{"compound": "La2N2Te2Zr", "space_group": "#139", "method": "r2SCAN shifted to the HSE06 gap", "theoretical absorption onset energy minus bandgap [eV]": 0.41, "optical absorption edge at 10 μm⁻¹ (direct transitions only) [eV]": 2.07, "direct absorption coefficient at 589 nm [per μm]": 11, "theoretical maximum power conversion efficiency of a 0.5 μm thick solar cell from direct absorption [%]": 24.1}
{"compound": "Li2S(111) [Fm-3m]/Ta3N5(001) [Cmcm] interface", "method": "r2SCAN+rVV10", "work of interfacial separation [J/m^2]": 1.29, "shortest nearest-neighbor distance across the interface [Å]": 1.97, "interface dipole potential step ΔV [eV]": -1.24}
{"compound": "Sn(101) [I4_1/amd]/PdCu3(110) [Pm-3m] interface", "method": "r2SCAN+rVV10", "work of interfacial separation [J/m^2]": 2.66, "shortest nearest-neighbor distance across the interface [Å]": 2.59, "work function difference (Sn minus PdCu3) [eV]": 0.0363}
{"compound": "α-O8P2Zn3", "system": "mobile electrons", "method": "r2SCAN + SOC", "absolute Seebeck coefficient S(T = 600 K) at doping level N = 1e+18 cm⁻³ [uV/K]": -482, "absolute Seebeck coefficient S(T = 600 K) at doping level N = 1e+19 cm⁻³ [uV/K]": -287, "absolute Seebeck coefficient S(T = 600 K) at doping level N = 1e+20 cm⁻³ [uV/K]": -117}